compound, symmetry, system, theory, remark, result
RaInSb, Pnma, -, r²SCAN+rVV10, -, states at Fermi level with spin-orbit coupling 0.06 per eV per atom
MgMnGa2N4, Pmn21, -, r2SCAN meta-GGA, the magnetic order is undecided, largest atomic moment 2.47 μB; magnetisation 0.38 T; size of the spin polarisation at Fermi level 100 %; lead of parallel spins over the best other order -3 meV per magnetic atom
(001) La3Mg6Sb7O28 surface, P-1, -, r2SCAN meta-GGA, -, surface energy 1.24 J/m2
Rb2NpZrO6, Fm-3m, -, r2SCAN meta-GGA, -, energy above hull 43 meV/atom; cohesive energy 5.83 eV/atom; density 6.64 g/cm³; formation energy with spin-orbit coupling -3.004 eV/atom
Ru5AuAl6, Immm, -, r2SCAN meta-GGA, -, colour CIELAB (L*) 68; colour CIELAB (a*) -1; colour CIELAB (b*) -4; colour CIELAB (C*) 5
LiH2I, Pmmn, -, HSE06+D3, -, lowest optical phonon at the zone centre (negative if imaginary) -173.6 cm⁻¹
Cs3KI4, Cmmm, -, HSE06 hybrid DFT, -, calculated band gap 4.91 eV
FeRuO4, P21/c, -, r2SCAN meta-GGA, -, density 5.91 g/cm³; cohesive energy 5.05 eV/atom
BaCaPdAg, R3m, -, r2SCAN meta-GGA, -, resistivity times mean free path along worst axis 25.9 ×10⁻¹⁶ Ω m²
La6Rh3Ag, P21/m, -, r2SCAN meta-GGA, -, "electrons per atom (filled shells, Ag 4d) 9.7; band centre from the Fermi level (filled shells, Ag 4d) -5.17 eV"
DyB2C2, P4/mbm, -, r2SCAN meta-GGA, "metallic, and in good metals electrons carry most of the heat", bulk over shear modulus 1.40; longitudinal sound speed 7.36 km/s; transverse sound speed 4.45 km/s; mean sound speed 4.92 km/s; Debye temperature 677 K; minimum lattice thermal conductivity 1.9 W/(m K)
Y3PdPt2In3, P-62m, -, r2SCAN meta-GGA, -, permittivity at 633 nm (ε1) 3.9; permittivity at 633 nm (ε2) 17
VMn5Ga2, I4/mmm, -, r2SCAN meta-GGA, -, density 6.74 g/cm³
glassy (SnO2)0.654(Ga2O3)0.235(ZnO)0.111, -, -, r²SCAN+rVV10, a learned potential made the glass, harmonic heat capacity (500 K) 0.492 J/(g K); harmonic heat capacity (600 K) 0.509 J/(g K)
CaAlGe2, P-3m1, -, r2SCAN meta-GGA, -, plasma frequency 1.49 eV; rms Fermi velocity 5.03 ×10⁵ m/s; resistivity times mean free path 117 ×10⁻¹⁶ Ω m²; lowest plasma frequency 1.22 eV; highest plasma frequency 1.61 eV; resistivity times mean free path along best axis 99.5 ×10⁻¹⁶ Ω m²
Ca3Cu2Zn2P4, P-3m1, -3% [0001] uniaxial strain, DFT (PBEsol), -, lowest optical phonon at the zone centre (negative if imaginary) 60.53 cm⁻¹